Q: What does r²SCAN+rVV10 give for UCo2Ni2In in Pm, monoclinic?
A: The cell volume V is 163.4 Å³ and the number of formula units Z is 2.

Q: What does EAM (force field) give for FePt2Ni9 in P4/mmm, tetragonal?
A: The cell volume V is 135.3 Å³ and the number of formula units Z is 1.